Calculated properties

Formula; Space group; System; Method; Remark; Result
cubic Li3NbO4; I-43m; -; r²SCAN; without LO-TO splitting; top zone-centre optical mode 827 cm⁻¹
tetragonal Cu3NS4; I-42m; in the Cu3BS4 lattice; r2SCAN+D3(BJ); -; calculated E_gap 0.00 eV
Co3Si; Cmcm; -; r²SCAN; metallic, and in good metals electrons carry most of the heat; "B/G 2.06; longitudinal sound velocity 6.79 km/s; speed of sound (transverse waves) 3.68 km/s; average acoustic velocity 4.11 km/s; θ_D 559 K; minimum lattice thermal conductivity 1.6 W m-1 K-1"
tetragonal Ir3MnSc2Si4; P-4m2; -; r2SCAN+SOC; -; "orbital moment of Sc for a-axis magnetisation 0.001 μ_B; orbital moment of Mn for a-axis magnetisation 0.054 μ_B"
tetragonal B4Rh4Th(100) slab; P42/nmc; terminated by half a plane of Rh, with B beneath; r²SCAN; -; electron work function 4.22 eV
double half-Heusler InNi2SbTi2; -; -; r²SCAN; -; "u_rms,∥c(Ti, 298 K) 0.069 Å; rms thermal displacement of Ti atoms normal to the c axis at 298 K 0.069 Å; u_rms,∥c(Ni, 298 K) 0.068 Å; rms thermal displacement of Ni atoms normal to the c axis at 298 K 0.068 Å; u_rms,∥c(In, 298 K) 0.069 Å; rms thermal displacement of In atoms normal to the c axis at 298 K 0.069 Å"
tetragonal Al4GdMo2; I4/mmm; -; r²SCAN; -; "perceptual lightness L* 75; CIE a* 0.00; CIE b* 1; chroma C* 1"
orthorhombic Ga2O4Zn; Imma; O_i; HSE06; further charges may be stable; "trap level E_t − E_v (−2/0) 2.75 eV; trap depth E_c − E_t (−2/0) 0.62 eV"
MgPt2Sn3; P-4m2; (100) surface; r²SCAN; -; surface energy per unit area 0.90 J/m^2
tetragonal Al2Hf2Zr; P4/mbm; -; r²SCAN; -; "Hf 5d partial density of states at the Fermi level per eV per Hf atom 1.09; Zr 4d partial density of states at the Fermi level per eV per Zr atom 1.53; Al 3p partial density of states at the Fermi level per eV per Al atom 0.20"
orthorhombic AuCaInMg; Cmc21; -; r²SCAN; -; worst-axis ρ_0λ 24.5 ×10⁻¹⁶ Ω m²
Ga substituting for Ge or Si at the Ge/Si(001) heterointerface; -; 1.69×10¹⁴/cm²; HSE06; -; "interfacial segregation energy (Si bulk reference) -0.58 eV; interfacial segregation energy (Ge bulk reference) 0.11 eV; transfer energy from bulk Si to bulk Ge -0.70 eV"
stannite-type Cu2MgS4Sn; -; substitutional vanadium on the Sn site, in the growth limit that most favours this defect; r2SCAN with HSE06 band edges; -; "formation energy at the VBM for charge state +1 0.51 eV; formation energy at the VBM for charge state 0 1.00 eV; formation energy at the VBM for charge state -1 2.15 eV"
MoCoRh5Ge; Pmmm; -; PBEsol; -; lowest optical-branch frequency at the BZ center (negative for an imaginary mode) 101.6 cm⁻¹
orthorhombic La3Pd2Zn9; Immm; -; r²SCAN; -; "shear modulus 32.5 GPa; elastic modulus (E) 85.8 GPa; lateral contraction ratio ν 0.32; volumetric mass density 7.57 g/cm3; incompressibility K 78.8 GPa; universal anisotropy index A^U 0.22"
rhombohedral InSe(0001) with an α-Co2Si(001) overlayer; -; -; r2SCAN+rVV10; this method failed a lab check: work of separation; work per unit area to separate the interface into two free surfaces 1.05 J/m^2